HSE06 hybrid DFT predicts that the Pt(4f7/2) photoemission peak of PtS (P4₂/m) has an EB measured from E_VBM of 70.31 eV. HSE06 hybrid DFT predicts that the Ga(2p3/2) photoemission peak of ordered Sc₀.₁₂₅Ga₀.₈₇₅N (Cm) has an EB measured from E_VBM of 1112.13 eV. r2SCAN meta-GGA predicts that the Nb(3d) photoemission peak of Nb₄O₅ (P4₂/nmc) (reference: niobium, in space group 229) has an EB measured from E_VBM of 204.13 eV, a ΔBE of 1.83 eV, an initial-state term of the binding energy shift ΔEB of 1.63 eV and a BE shift due to core-hole screening of 0.19 eV. HSE06 hybrid DFT predicts that the S(2p3/2) photoemission peak of B1 PbS has an EB measured from E_VBM of 160.51 eV. HSE06 hybrid DFT predicts that the Se 3d5/2 core level of Mo2SeS3 (P3m1) has an EB measured from E_VBM of 53.33 eV. HSE06 hybrid DFT gives the Mg(2p3/2) photoemission peak of CaAl2Si2-type BaMg₂As₂ an EB measured from E_VBM of 49.35 eV. HSE06 hybrid DFT predicts that the Nb(3d5/2) photoemission peak of Ba₂YNbO₆ (Fm3̄m) has an EB measured from E_VBM of 203.04 eV. HSE06 hybrid DFT gives the Sr 3d5/2 core level of SrAl2Si2O8 (C2/c) an EB measured from E_VBM of 130.14 eV.